Task: estimate the LAK result for RhN2 (Pnnm).
Answer: DOS near E$_{F}$ (about ±0.4 eV) 0.456 states/eV per atom